Computed values

Crystal & Space group & System & Functional & Remark & Formation energy for E$_{F}$ in the middle of the band gap [eV] \\
\hline
Nb$_{2}$O$_{14}$S$_{3}$ & Pna2$_{1}$, No. 33 & fluorine dopant on an oxygen site, Wyckoff 4a (0.12, 0.65, 0.23), at the chemical potential limit that most favors the defect & r²SCAN with HSE06 band edges & - & -0.30 \\
Y3CuO6 & P-1 & interstitial H, in equilibrium with the phases into which the crystal would decompose & r²SCAN with HSE06 band edges & - & 0.45 \\
GeSe$_{2}$ (germanium diselenide) & Fdd2, No. 43 & bromine dopant on a selenium site, 16b site (0.09, 0.23, 0.09), under growth conditions most favorable to the defect & r²SCAN+rVV10 with HSE06 band edges & - & 1.06 \\
ordered PbZr$_{0.8}$Ti$_{0.2}$O$_{3}$ & Cm, No. 8 & ytterbium dopant on a lead site, Wyckoff 2a (-0.0, 0, 0.41), at the chemical potential limit that most favors the defect & r²SCAN with HSE06 band edges & - & 0.85 \\
WMoSe4 & Cmm2 & F on Se's site, site 4e at 0 0.12 0.33, in the growth that favours it most & r²SCAN+rVV10 with HSE06 band edges & - & 1.62 \\
anatase (titanium dioxide) & - & lithium interstitial, Δμ at the growth limit of lowest defect ΔH$_{f}$ & r²SCAN with HSE06 band edges & - & -1.64 \\
Al$_{2}$K$_{3}$As$_{3}$ & P2$_{1}$/m, No. 11 & barium dopant on a potassium site, 2e (0.95, 0.25, 0.58), under optimal growth conditions for forming this defect & r²SCAN+rVV10 with HSE06 band edges & further charges may be stable & 0.25 \\
CuSrSF & P4/nmm, No. 129 & vanadium dopant on a copper site, Δμ at the growth limit of lowest defect ΔH$_{f}$ & r²SCAN with HSE06 band edges & further charges may be stable & 3.05 \\
CaGa2O4 & P21/c & Ga vacancy, site 4e at 0.3 0.1 0.89, in the growth that favours it most & r²SCAN with HSE06 band edges & further charges may be stable & 4.38 \\
ordered Mg$_{0.25}$Cd$_{0.5}$Zn$_{0.25}$Se & I$\bar{4}$, No. 82 & aluminum dopant on a zinc site, Δμ at the growth limit of lowest defect ΔH$_{f}$ & r²SCAN+rVV10 with HSE06 band edges & - & -0.56 \\
TiMg$_{3}$SrN$_{4}$ & I4$_{1}$/a, No. 88 & hydrogen interstitial, Δμ at the growth limit of lowest defect ΔH$_{f}$ & r²SCAN with HSE06 band edges & - & 0.98 \\
TmOI (thulium oxyiodide) & P4/nmm, No. 129 & oxygen self-interstitial, Δμ at the growth limit of lowest defect ΔH$_{f}$ & r²SCAN+rVV10 with HSE06 band edges & further charges may be stable & 3.40 \\
InSb (indium antimonide) & - & antimony self-interstitial, Δμ at the growth limit of lowest defect ΔH$_{f}$ & r²SCAN+rVV10 with HSE06 band edges & - & 2.65 \\
cubic boron phosphide & - & copper interstitial, Δμ at the growth limit of lowest defect ΔH$_{f}$ & r²SCAN with HSE06 band edges & - & 4.00 \\
SrMoO$_{4}$ (strontium molybdate) & P2$_{1}$/c, No. 14 & hydrogen interstitial, Δμ at the growth limit of lowest defect ΔH$_{f}$ & r²SCAN with HSE06 band edges & - & 0.36 \\
C$_{7}$H$_{6}$Cl$_{2}$N$_{4}$ & P2$_{1}$/c, No. 14 & oxygen dopant on a chlorine site, 4e (0.39, 0.1, 0.78), μ$_{i}$ from equilibrium with the host's decomposition phases & r²SCAN+rVV10 with HSE06 band edges & - & 1.80 \\